{"compound": "CaSbF₅", "space_group": "Cc, No. 9", "method": "r²SCAN", "remark": "signs depend on the cell's orientation", "piezoelectric modulus e11 [C/m²]": -0.35, "piezoelectric modulus e12 [C/m²]": -0.04, "piezoelectric modulus e13 [C/m²]": 0.08, "piezoelectric modulus e15 [C/m²]": 0.03, "piezoelectric modulus e24 [C/m²]": -0.18, "piezoelectric modulus e26 [C/m²]": -0.11}
{"compound": "ZnSrF₄", "space_group": "Cmc2₁, No. 36", "method": "r²SCAN", "remark": "signs depend on the cell's orientation", "piezoelectric modulus e15 [C/m²]": 0.08, "piezoelectric modulus e24 [C/m²]": 0.81, "piezoelectric modulus e31 [C/m²]": 0.13, "piezoelectric modulus e32 [C/m²]": -0.02, "piezoelectric modulus e33 [C/m²]": -0.39}
{"compound": "ordered GeSe₀.₅S₀.₅", "space_group": "R3m, No. 160", "method": "r2SCAN+rVV10 and r2SCAN", "remark": "signs depend on the cell's orientation", "piezoelectric modulus e15 [C/m²]": 0.08, "piezoelectric modulus e22 [C/m²]": -0.62, "piezoelectric modulus e31 [C/m²]": -0.35, "piezoelectric modulus e33 [C/m²]": 0.57}
{"compound": "ordered Mg₀.₅Cd₀.₅Se", "space_group": "P-4m2, No. 115", "method": "r2SCAN+rVV10 and r2SCAN", "remark": "signs depend on the cell's orientation", "piezoelectric modulus e15 [C/m²]": -0.23, "piezoelectric modulus e31 [C/m²]": -0.25}
{"compound": "V₄CrMnO₁₂", "space_group": "P1, No. 1", "method": "PBEsol+U", "remark": "signs depend on the cell's orientation", "piezoelectric modulus e11 [C/m²]": 0.06, "piezoelectric modulus e12 [C/m²]": 0.08, "piezoelectric modulus e13 [C/m²]": -0.16, "piezoelectric modulus e14 [C/m²]": -0.01, "piezoelectric modulus e15 [C/m²]": 0.16, "piezoelectric modulus e16 [C/m²]": -0.35}
{"compound": "beta-lead tellurite", "method": "r²SCAN", "remark": "signs depend on the cell's orientation", "piezoelectric modulus e14 [C/m²]": 0.05, "piezoelectric modulus e15 [C/m²]": 0.39, "piezoelectric modulus e31 [C/m²]": -0.55, "piezoelectric modulus e33 [C/m²]": 0.16}
{"compound": "β-silver gallium oxide", "method": "r²SCAN", "remark": "signs depend on the cell's orientation", "piezoelectric modulus e15 [C/m²]": -0.13, "piezoelectric modulus e24 [C/m²]": -0.41, "piezoelectric modulus e31 [C/m²]": -0.23, "piezoelectric modulus e32 [C/m²]": -0.44, "piezoelectric modulus e33 [C/m²]": 0.55}
{"compound": "Al3AsTe3", "space_group": "Cm", "method": "r2SCAN+rVV10 and r2SCAN", "remark": "signs depend on the cell's orientation", "piezoelectric modulus e11 [C/m²]": 0.17, "piezoelectric modulus e12 [C/m²]": 0.09, "piezoelectric modulus e13 [C/m²]": -0.02, "piezoelectric modulus e15 [C/m²]": 0.11, "piezoelectric modulus e24 [C/m²]": 0.04, "piezoelectric modulus e26 [C/m²]": 0.04}
{"compound": "ordered In₀.₂₅Ga₀.₇₅Se", "space_group": "P6₃mc, No. 186", "method": "r2SCAN+rVV10 and r2SCAN", "remark": "signs depend on the cell's orientation", "piezoelectric modulus e15 [C/m²]": 0.00, "piezoelectric modulus e31 [C/m²]": -0.04, "piezoelectric modulus e33 [C/m²]": -0.04}
{"compound": "AlGaZnTe₄", "space_group": "I-4, No. 82", "method": "r2SCAN+rVV10 and r2SCAN", "remark": "signs depend on the cell's orientation", "piezoelectric modulus e14 [C/m²]": 0.05, "piezoelectric modulus e15 [C/m²]": 0.02, "piezoelectric modulus e31 [C/m²]": 0.01, "piezoelectric modulus e36 [C/m²]": 0.06}
{"compound": "HgGa4As4Se", "space_group": "R3m", "method": "r2SCAN+rVV10 and r2SCAN", "remark": "signs depend on the cell's orientation", "piezoelectric modulus e15 [C/m²]": 0.19, "piezoelectric modulus e22 [C/m²]": 0.10, "piezoelectric modulus e31 [C/m²]": 0.09, "piezoelectric modulus e33 [C/m²]": 0.01}
{"compound": "SnPtO₄", "space_group": "I4₁md, No. 109", "method": "r²SCAN", "remark": "signs depend on the cell's orientation", "piezoelectric modulus e15 [C/m²]": -0.06, "piezoelectric modulus e31 [C/m²]": 0.08, "piezoelectric modulus e33 [C/m²]": -0.12}
{"compound": "Bi12GeO20", "space_group": "I23", "measured": "piezoelectric coefficient e14 = 0.99 C/m² (single crystal, 300 K)", "method": "r²SCAN", "remark": "signs depend on the cell's orientation", "piezoelectric modulus e14 [C/m²]": -1.08}
{"compound": "BeGeAs2", "space_group": "I-42d", "method": "r²SCAN", "remark": "signs depend on the cell's orientation", "piezoelectric modulus e14 [C/m²]": -0.14, "piezoelectric modulus e36 [C/m²]": -0.15}
{"compound": "ScMg₂PN₄", "space_group": "Pmn2₁, No. 31", "method": "r²SCAN", "remark": "signs depend on the cell's orientation", "piezoelectric modulus e15 [C/m²]": -0.28, "piezoelectric modulus e24 [C/m²]": -0.37, "piezoelectric modulus e31 [C/m²]": -0.84, "piezoelectric modulus e32 [C/m²]": -0.66, "piezoelectric modulus e33 [C/m²]": 2.02}
{"compound": "AlNiS₂", "space_group": "I2₁2₁2₁, No. 24", "method": "r2SCAN+U and HSE06", "remark": "signs depend on the cell's orientation", "piezoelectric modulus e34 [C/m²]": 0.03, "piezoelectric modulus e36 [C/m²]": 0.01}
{"compound": "Mg2ZnSe2S", "space_group": "Cmc21", "method": "r²SCAN", "remark": "signs depend on the cell's orientation", "piezoelectric modulus e15 [C/m²]": 0.13, "piezoelectric modulus e24 [C/m²]": 0.12, "piezoelectric modulus e31 [C/m²]": 0.20, "piezoelectric modulus e32 [C/m²]": 0.20, "piezoelectric modulus e33 [C/m²]": -0.46}
{"compound": "Ga₄CdP₄S", "space_group": "R3m, No. 160", "method": "r²SCAN", "remark": "signs depend on the cell's orientation", "piezoelectric modulus e15 [C/m²]": -0.02, "piezoelectric modulus e22 [C/m²]": 0.04, "piezoelectric modulus e31 [C/m²]": 0.00, "piezoelectric modulus e33 [C/m²]": 0.00}
{"compound": "BaBePO₄F", "space_group": "Cc, No. 9", "method": "r²SCAN", "remark": "signs depend on the cell's orientation", "piezoelectric modulus e31 [C/m²]": 0.07, "piezoelectric modulus e32 [C/m²]": -0.10, "piezoelectric modulus e33 [C/m²]": 0.24, "piezoelectric modulus e35 [C/m²]": 0.07}
{"compound": "ordered Mg₀.₅Zn₀.₅Se", "space_group": "Cm, No. 8", "method": "r2SCAN+rVV10 and r2SCAN", "remark": "signs depend on the cell's orientation", "piezoelectric modulus e31 [C/m²]": 0.05, "piezoelectric modulus e32 [C/m²]": -0.12, "piezoelectric modulus e33 [C/m²]": 0.07, "piezoelectric modulus e35 [C/m²]": -0.10}
{"compound": "MnCo₃Se₄", "space_group": "P-43m, No. 215", "method": "r2SCAN+U and PBEsol+U", "remark": "signs depend on the cell's orientation", "piezoelectric modulus e14 [C/m²]": -0.22}
{"compound": "VSnInF₆", "space_group": "P1, No. 1", "method": "r2SCAN+U+rVV10 and HSE06", "remark": "signs depend on the cell's orientation", "piezoelectric modulus e11 [C/m²]": 0.43, "piezoelectric modulus e12 [C/m²]": 0.38, "piezoelectric modulus e13 [C/m²]": 0.32, "piezoelectric modulus e14 [C/m²]": -0.05, "piezoelectric modulus e15 [C/m²]": -0.02, "piezoelectric modulus e16 [C/m²]": -0.02}
{"compound": "Ir₂Ba₅O₉", "space_group": "P321, No. 150", "method": "r²SCAN", "remark": "signs depend on the cell's orientation", "piezoelectric modulus e11 [C/m²]": -0.04, "piezoelectric modulus e14 [C/m²]": 0.01}
{"compound": "Rb₂Bi₂Se₃O₉F₂", "space_group": "Cm, No. 8", "method": "r²SCAN", "remark": "signs depend on the cell's orientation", "piezoelectric modulus e11 [C/m²]": -0.71, "piezoelectric modulus e12 [C/m²]": -0.77, "piezoelectric modulus e13 [C/m²]": -0.25, "piezoelectric modulus e15 [C/m²]": -0.01, "piezoelectric modulus e24 [C/m²]": 0.07, "piezoelectric modulus e26 [C/m²]": -2.17}
{"compound": "VNaO₂F₂", "space_group": "P2₁, No. 4", "method": "r²SCAN", "remark": "signs depend on the cell's orientation", "piezoelectric modulus e14 [C/m²]": 0.00, "piezoelectric modulus e16 [C/m²]": 0.00, "piezoelectric modulus e21 [C/m²]": -0.05, "piezoelectric modulus e22 [C/m²]": 2.97, "piezoelectric modulus e23 [C/m²]": 0.37, "piezoelectric modulus e25 [C/m²]": 0.05}
{"compound": "NbRhSn", "space_group": "F-43m", "method": "r²SCAN", "remark": "signs depend on the cell's orientation", "piezoelectric modulus e14 [C/m²]": -0.87}
{"compound": "ordered Hf₀.₅Ti₀.₅O₂", "space_group": "P1, No. 1", "method": "r²SCAN", "remark": "signs depend on the cell's orientation", "piezoelectric modulus e31 [C/m²]": -0.08, "piezoelectric modulus e32 [C/m²]": 0.02, "piezoelectric modulus e33 [C/m²]": -0.05, "piezoelectric modulus e34 [C/m²]": 0.84, "piezoelectric modulus e35 [C/m²]": 0.10, "piezoelectric modulus e36 [C/m²]": -0.01}
{"compound": "CH₃NH₃AsO₂·H₂O", "space_group": "P2₁, No. 4", "method": "r2SCAN+rVV10 and r2SCAN", "remark": "signs depend on the cell's orientation", "piezoelectric modulus e34 [C/m²]": -0.02, "piezoelectric modulus e36 [C/m²]": 0.02}
{"compound": "Ga₃Na₄Si₃O₁₂Cl sodalite", "method": "r²SCAN", "remark": "signs depend on the cell's orientation", "piezoelectric modulus e14 [C/m²]": 0.20}
{"compound": "Ca₃Sr₃As₄P₂", "space_group": "P-62m, No. 189", "method": "r2SCAN+rVV10 and r2SCAN", "remark": "signs depend on the cell's orientation", "piezoelectric modulus e11 [C/m²]": -0.15}
{"compound": "Bi₅SrO₉", "space_group": "P1, No. 1", "method": "r2SCAN+rVV10 and HSE06", "remark": "signs depend on the cell's orientation", "piezoelectric modulus e31 [C/m²]": 0.77, "piezoelectric modulus e32 [C/m²]": 1.34, "piezoelectric modulus e33 [C/m²]": 0.94, "piezoelectric modulus e34 [C/m²]": 0.01, "piezoelectric modulus e35 [C/m²]": 0.02, "piezoelectric modulus e36 [C/m²]": -0.09}
{"compound": "hexagonal lithium potassium sulfate", "method": "r²SCAN", "remark": "signs depend on the cell's orientation", "piezoelectric modulus e14 [C/m²]": -0.02, "piezoelectric modulus e15 [C/m²]": 0.10, "piezoelectric modulus e31 [C/m²]": 0.12, "piezoelectric modulus e33 [C/m²]": -0.21}